Simulation summary

Ta4Ir5Sb5 [I-4, #82] | DFT (r2SCAN) | Miller's delta: 0.000 pm/V